r2SCAN meta-GGA predicts that ZnGa8Al6 (P-3) has an ε_2 at 0.5 eV excluding the intraband (Drude) term of 274, an ε_2 at 0.75 eV excluding the intraband (Drude) term of 122, an ε_2 at 1 eV excluding the intraband (Drude) term of 71, an ε_2 at 1.25 eV excluding the intraband (Drude) term of 47, an ε_2 at 1.5 eV excluding the intraband (Drude) term of 38 and an ε_2 at 2 eV excluding the intraband (Drude) term of 28.
r2SCAN meta-GGA gives YNiIr2Al4 (R-3m) a L* (CIELAB colour) of 77, a CIELAB red-green coordinate a* of -4, a CIE 1976 b* coordinate of 7 and a metric chroma C*_ab of 8.
HSE06 hybrid DFT predicts that S on O's site next to a vacancy of Zn in wurtzite ZnO (P63mc) (remark: S_O–v_Zn(+4) can rearrange into a lower defect; S_O–v_Zn(+4) may not be converged; S_O–v_Zn can rearrange into a lower defect; the host may rearrange around S_O(+2)) has an E_bind (S_O (q = +2) + V_Zn (q = +1) + h⁺ -> (S_O-V_Zn) (q = +4), > 0 is attractive) of 5.70 eV.
HSE06 hybrid DFT predicts that Cs2KCeCl6 (Fm-3m) has a calculated band gap of 4.74 eV.
r2SCAN+U predicts that LiMnTiF6 (P321) has a bulk/shear modulus ratio of 2.54, a longitudinal elastic wave velocity (v_l) of 5.90 km s⁻¹, a speed of sound (transverse waves) of 3.00 km s⁻¹, a mean sound velocity v_m of 3.36 km s⁻¹, a characteristic Debye temperature Θ of 442 K and a κ_ph,min of 1.3 W/mK.
phonons alone in r2SCAN, at 300 K gives Heusler ScNi2In a conduction-electron mean free path at 300 K calculated with r2SCAN plus any correction for spin-orbit interaction of 7.0 nm and a phonon-limited electrical resistivity at 300 K of 14.39 uOhm cm.
r2SCAN with spin–orbit coupling predicts that electrons in BaYCuTe3 (Cmcm) (remark: The undoped crystal's own electrons and holes change the coefficient by 10 μV/K or more up to 10¹⁸ per cm³ at 600 K and up to 10¹⁹ at 900 K, and the second set's often at heavier doping and lower temperature too. Those values hang on the gap, and on giving electrons and holes the same relaxation time. r2SCAN usually makes a gap too narrow. HSE06 gives these bands a gap of 0.90 eV) has a (S²σ/τ)_max at T = 300 K of 3.6 ×10¹⁰ W/(m K² s), a (S²σ/τ)_max at T = 600 K of 9.7 ×10¹⁰ W/(m K² s) and a (S²σ/τ)_max at T = 900 K of 17 ×10¹⁰ W/(m K² s).
r2SCAN+rVV10 predicts that CrGeON (P4/nmm) has a highest spin moment in any atom-centred sphere of 1.94 μB.
r2SCAN+U gives silver hollandite (AgMn4O8) a DOS at the Fermi level of 0.34 per eV per atom.
PET-MAD-S 1.6 (machine-learned potential) gives ordered In0.2Ga0.4Al0.4As (I-4m2) a softest optical mode frequency at q = 0 (negative if unstable) of 53.92 cm-1.
r2SCAN meta-GGA gives ordered Ti3In0.5Al0.5 (P-6m2) a resistivity × MFP, worst axis of 46.8 ×10⁻¹⁶ Ω m² and a current spin polarisation P of 5 %.
Experiment gives SrO2 (I4/mmm) a formation enthalpy of -633.4 kJ/mol (298 K). r2SCAN meta-GGA gives Sr2O(O3) (Cmcm) a ΔE_f of -1.87 eV/atom.
r2SCAN+rVV10 predicts that Sr2TmNbO6 (Imm2) (remark: 4f moments left out) has a net magnetic moment μ of 0.00 Bohr magnetons per atom.
PBEsol+SOC predicts that FeNi2Ge (Fm-3m) has an electronic density of states near the Fermi level (within about 0.2 eV) of 0.865 states/eV per atom, a maximum local spin moment of 2.721 μB and a largest magnitude of the atomic orbital moment μ_L of 0.055 μB.
r2SCAN meta-GGA predicts that the (001) surface of Cr2P5O16 (P2/c) (ending in O over O and P) has an average surface stress (f_xx + f_yy)/2 (positive in tension) of 0.7 N/m.
r2SCAN meta-GGA gives In5AlP6 (P3m1) (using the In5AlAs6 cell parameters) a softest optical mode frequency at q = 0 (negative if unstable) of 37.47 cm-1.
GGA-PBEsol gives BaSrCuAsO (Pm) (Pm order with 57% unlike pairs) an atomic volume of 22.2 Å³ per atom.
r2SCAN meta-GGA gives NaMgScTeSe2 (Imm2) a ΔE_f of -1.49 eV/atom.
r2SCAN meta-GGA predicts that Ag15ZnIn4 (P4/mmm) has a mean imaginary dielectric constant ε₂ due to interband transitions at wavelengths of 800 to 2500 nm of 24.
r2SCAN+rVV10 gives TaNiS5 (Cmcm) (at 300 kelvin) a median mean free path of heat carriers of 52 nm, a κ-weighted median phonon speed of 2.7 km s⁻¹ and a median relaxation time of heat-carrying phonons of 13 ps.
r2SCAN meta-GGA predicts that Li2Sr3GeSe2 (P-3m1) has an incompressibility of 38 GPa.
r2SCAN+U predicts that Ba2NpMoO6 (C2/m) has an energy above the ground-state hull of 0.0 meV/atom, a calculated density of 7.66 g/cm^3 and a DFT+SOC formation energy of -3.101 eV/atom.
r2SCAN meta-GGA predicts that ZrTa2Rh9 (P-3m1) (uniaxial [11-20] strain of +2%) has a softest optical mode frequency at q = 0 (negative if unstable) of 90.70 cm-1.
r2SCAN meta-GGA predicts that KHoSiS4 (P2_1) has a K 3p orbital occupancy per atom of 6.0, a centre of gravity of the occupied K 3p states with respect to the top of the valence band of -12.82 eV, a Ho 5d orbital occupancy per atom of 1.7, a Si 3p orbital occupancy per atom of 2.2, a S 3p orbital occupancy per atom of 4.8 and a centre of gravity of the occupied S 3p states with respect to the top of the valence band of -1.83 eV.